r2SCAN+rVV10 predicts that PbSe(111)/Li2PdO2(001) has an interfacial work of separation of 0.45 J m⁻², a closest atomic contact across the interface of 2.45 Å and an interfacial dipole shift of 0.39 eV.
r2SCAN+rVV10 gives cubic GeTe(111)/Sb2Te3(0001) an interfacial work of separation of 0.48 J m⁻² and a closest atomic contact across the interface of 3.14 Å.
r2SCAN+rVV10 predicts that I4/mcm Ta2Ni(110) on Im-3m W(110) has an interfacial work of separation of 5.54 J m⁻², a closest atomic contact across the interface of 2.55 Å and a work function difference (Ta2Ni minus W) of -1.04 eV.
r2SCAN+rVV10 predicts that trigonal La2O3(0001)/hexagonal ZnS(0001)A [4H polytype] has an interfacial work of separation of 0.944 J m⁻², a closest atomic contact across the interface of 1.99 Å and an interfacial dipole shift of -1.52 eV.
r2SCAN+rVV10 predicts that Zr3Te(100)/NaCl(100), coincidence cell 2 (remark: this method failed a lab check: work of separation) has an interfacial work of separation of 0.648 J m⁻².
r2SCAN+rVV10 gives Fe3Al(111)/Ru(0001) an interfacial work of separation of 4.34 J m⁻², a closest atomic contact across the interface of 2.39 Å and a work function difference (Fe3Al minus Ru) of -1.33 eV.
r2SCAN+rVV10 gives I4/mmm Pt2Si(112) on P63/mmc Li3P(0001) (remark: this method failed a lab check: work of separation) an interfacial work of separation of 1.46 J m⁻².
r2SCAN+rVV10 gives I41/a HfGeO4(001) on Fm-3m SrPo(100) an interfacial work of separation of 0.654 J m⁻², a closest atomic contact across the interface of 2.70 Å and an interfacial dipole shift of 0.432 eV.